ZnFe<sub>2</sub>TcO<sub>6</sub> (R3) | r2SCAN | cell volume V (hexagonal axes, Z = 3): 312.3 Å³
TlIBr6 (R-3m) | SevenNet-l3i5 (machine-learned potential) | cell volume V (hexagonal axes): 942.4 Å³ | number of formula units Z: 3 | volume per atom: 39.27 Å³
NiF<sub>3</sub> (C2) | r2SCAN+U | cell volume V (Z = 6): 269.0 Å³
TiNb4 (Fmmm) | PBEsol | cell volume V (20 atoms): 346.0 Å³
RbCl (P6<sub>3</sub>/mmc) | HSE06 | cell volume V: 147.7 Å³ | number of formula units Z: 2
KRuO3 (R-3) | r2SCAN | cell volume V (hexagonal axes): 436.5 Å³ | number of atoms in the cell: 30
AlBN<sub>2</sub> (P-6m2) | r2SCAN+rVV10 | cell volume V: 45.13 Å³ | number of formula units Z: 1
YRh2Si2 (I4/mmm) | r2SCAN | cell volume V (Z = 2): 162.5 Å³
In3Al2P5 (I-4m2) | GFN1-xTB (tight binding) | cell volume V (20 atoms): 487.6 Å³
Ge<sub>3</sub>Si<sub>3</sub>C<sub>2</sub> (R3m) | LDA | cell volume V (hexagonal axes): 365.9 Å³ | number of formula units Z: 3 | volume per atom: 15.25 Å³
Cu<sub>2</sub>CdTiS<sub>2</sub>Se<sub>2</sub> (Fmm2) | HISS | cell volume V (Z = 4): 697.4 Å³
LaCoP (I4<sub>1</sub>md) | r2SCAN | cell volume V: 235.4 Å³ | number of atoms in the cell: 12
Ti2MoAl (P42/mmc) | r2SCAN | cell volume V (8 atoms): 127.4 Å³ | volume per atom: 15.93 Å³
AlSiS<sub>3</sub> (C2/m) | optB86b-vdW | cell volume V: 385.4 Å³ | number of formula units Z: 4
Sn<sub>5</sub>GeSi<sub>3</sub>C<sub>3</sub> (P31m) | r2SCAN | cell volume V: 247.2 Å³ | number of formula units Z: 1 | volume per atom: 20.60 Å³
Er<sub>2</sub>CF<sub>2</sub> (P-3m1) | r2SCAN | cell volume V: 70.15 Å³ | number of formula units Z: 1 | volume per atom: 14.03 Å³